Calculated properties

RbMgMnTe3 (P21/m) | r²SCAN+rVV10 | hole mass (at 9° from a) 0.42 m_e | hole mass (along b) 1.3 m_e | hole mass (at 9° from the normal to the ab plane) 3.3 m_e
C18H16Cl2 (P-1) | r²SCAN+rVV10 | hole mass (along a) 5.3 m_e | hole mass (at 9° from b) 12 m_e | hole mass (at 5° from the normal to the ab plane) 28 m_e
fresnoite-type V$_{3}$Tl$_{2}$O$_{8}$ | r²SCAN+U | bulk modulus 42 GPa
Pt$_{3}$PdNi$_{4}$ (P4/mmm) | DFT (r2SCAN) | sizes of spin moments (with spin-orbit coupling, Ni) 0.93 μB | sizes of spin moments (with spin-orbit coupling, Pd) 0.29 μB | sizes of spin moments (with spin-orbit coupling, Pt) 0.36 μB | net spin moment (with spin-orbit coupling) 4.80 μB per formula unit
NpI$_{2}$Cl$_{3}$ (Imm2) | r²SCAN+rVV10 | mean Bader charge (Np) 2.16 e | mean Bader charge (I) -0.26 e | mean Bader charge (Cl) -0.55 e
VPd12Au3 (P4/mmm) | DFT (r2SCAN) | states at Fermi level with spin-orbit coupling 1.22 per eV per atom
In$_{2}$CoSc$_{5}$ (Pbam) | DFT (r2SCAN) | states at the Fermi level 0.62 per eV per atom
GaAl2Sb3 (P3m1), P3m1 order with 17% unlike pairs | MS-B86bl | volume 29.8 Å³/atom
Ag$_{3}$TeS (P$\bar{3}$) | r²SCAN+rVV10 | density 7.70 g/cm³ | energy above competing phases 32 meV/atom | cohesive energy 3.08 eV/atom | states at Fermi level 0.04 per eV per atom
GaNaRb$_{2}$Cl$_{6}$ (P$\bar{3}$m1) | r²SCAN+rVV10 | formation energy -1.94 eV/atom
In$_{2}$RhBa$_{6}$ (P2$_{1}$/c) | DFT (r2SCAN) | states at the Fermi level per eV per atom of its element (Ba 5d) 0.32 | states at the Fermi level per eV per atom of its element (Rh 4d) 0.066 | states at the Fermi level per eV per atom of its element (In 5s) 0.013 | states at the Fermi level per eV per atom of its element (In 5p) 0.78
Ba3Sr3Sn2PbGe3 (C2) | DFT (PBEsol) | formation energy -0.66 eV/atom
wurtzite-stannite CdCu$_{2}$SiS$_{4}$, Cd vacancy, optimal growth conditions for forming the defect | r²SCAN with HSE06 band edges (remark: further charges may be stable) | formation energy with Fermi level in mid gap 0.45 eV
GaCaO$_{2}$Cl (C2/m) | G0W0@r²SCAN | calculated band gap by G0W0 6.44 eV
TaSn$_{8}$Ga$_{15}$O$_{32}$(010) (P1) | DFT (r2SCAN) | surface energy 0.61 J/m2
Cr$_{4}$WV$_{5}$ (P4/mmm) | DFT (r2SCAN) | mean Bader basin volume (V) 11.3 Å³ | mean Bader basin volume (W) 18.6 Å³ | mean Bader basin volume (Cr) 14.0 Å³
MnSbS3 (Pnma) | r²SCAN+rVV10 | largest spin moment within a sphere 3.55 μB | best other order less best altermagnet -67 meV per magnetic atom
amorphous Ge26Se37Te37 | hybrid DFT (HSE06) (remark: a learned potential made the glass) | calculated gap without tail states 1.623 eV
CaTa$_{2}$O$_{21}$P$_{6}$ (C2/m), H interstitial defect | r²SCAN with HSE06 band edges (remark: further charges may be stable) | transition level above valence band (+1/0) 3.82 eV | transition level below conduction band (+1/0) 1.00 eV
AgPdCa$_{4}$ (P4/mcc) | DFT (r2SCAN) | permittivity at 633 nm (ε1) -9.6 | permittivity at 633 nm (ε2) 5.1
TiSTe (P$\bar{6}$m2) | r²SCAN+D3(BJ) | lowest optical phonon at the zone centre (negative if imaginary) -87.78 cm⁻¹
ThSbSe (P4/nmm) | r²SCAN+rVV10 | states at the Fermi level per eV per atom of its element (Th 6d) 0.49 | states at the Fermi level per eV per atom of its element (Th 5f) 0.46 | states at the Fermi level per eV per atom of its element (Sb 5s) 0.030 | states at the Fermi level per eV per atom of its element (Sb 5p) 0.21 | states at the Fermi level per eV per atom of its element (Se 4p) 0.037
beta-LaSc3(BO3)4 (R32) | DFT (r2SCAN) | bulk over shear modulus 3.39 | longitudinal sound speed 7.67 km/s | transverse sound speed 3.53 km/s | mean sound speed 3.98 km/s | Debye temperature 530 K | minimum lattice thermal conductivity 1.6 W/(m K)
BiCdMgLi$_{2}$Sb (Pmm2), +1.8% shear, axes [001] and [100] | hybrid DFT (HSE06) | lowest optical phonon at the zone centre (negative if imaginary) 49.74 cm⁻¹
La4As2PSe (P2/m) | r²SCAN+rVV10 | elastic constant (C11) 131 GPa | elastic constant (C12) 39.6 GPa | elastic constant (C13) 54.2 GPa | elastic constant (C22) 132 GPa | elastic constant (C23) 54.6 GPa | elastic constant (C33) 116 GPa
GaLaTe$_{2}$ (P2$_{1}$/m) | Boltzmann equation in r²SCAN+rVV10 | share of the lattice thermal conductivity that is tunnelling between modes at 300 K by the Boltzmann equation in r2SCAN 15.95 % | ratio of the best direction's lattice thermal conductivity to the worst's at 300 K by the Boltzmann equation in r2SCAN 1.09 | lattice thermal conductivity in its worst direction at 300 K by the Boltzmann equation in r2SCAN 0.99 W/(m K) | mean width of the phonons, as a share of their frequency, at 300 K by the Boltzmann equation in r2SCAN 7.93 % | mean lattice thermal conductivity in r2SCAN with dispersion forces at 300 K 1.04 W/(m K)
MgNa$_{4}$Si$_{2}$Se$_{6}$ (C2), uniaxially strained by -3% along [100], zero transverse strain | DFT (PBEsol) (remark: doubtful) | hole mass (harmonic mean over directions) 1.189 m_e
K2PtC2 (P-3m1), at 300 K | DFT (r2SCAN) | lattice thermal conductivity within one 100 nm grain (a) 1.6 W/(m K) | lattice thermal conductivity within one 100 nm grain (b) 1.6 W/(m K) | lattice thermal conductivity within one 100 nm grain (c) 16 W/(m K)
scheelite lutetium orthoniobate | hybrid DFT (HSE06) (remark: doubtful: two programs disagree under PBEsol) | formation energy -3.31 eV/atom
Ir$_{2}$La$_{4}$Te (R$\bar{3}$m) | r²SCAN+rVV10 | states at Fermi level with spin-orbit coupling 0.39 per eV per atom
Cu$_{2}$La$_{2}$Ge$_{3}$ (Cmcm) | DFT (r2SCAN) | states at the Fermi level per eV per atom of its element (La 5d) 0.30 | states at the Fermi level per eV per atom of its element (La 4f) 0.061 | states at the Fermi level per eV per atom of its element (Cu 3d) 0.054 | states at the Fermi level per eV per atom of its element (Ge 4s) 0.011 | states at the Fermi level per eV per atom of its element (Ge 4p) 0.14
Zr$_{3}$Sb (I$\bar{4}$) | DFT (r2SCAN) | shear modulus 52.3 GPa | Young's modulus 135 GPa | Poisson ratio 0.30 | density 7.08 g/cm³ | hydrostatic bulk modulus 110 GPa | universal anisotropy index 0.10